According to DFT-r2SCAN, Li6Ni2CuN3 [P-3m1] has an energy gain of the FM state over the most stable alternative spin configuration of -23 meV per magnetic atom.